Computed values

[PBEsol] monoclinic zirconium niobium carbide Zr5NbC5 in C2/m, -0.75% uniaxial strain along [001]: computed VBM–CBM gap = 0.0 eV
[EAM (force field)] tetragonal Fe-Pd-Ni compound FePd3Ni4 in I4/mmm: average volume per atom = 13 Å³/atom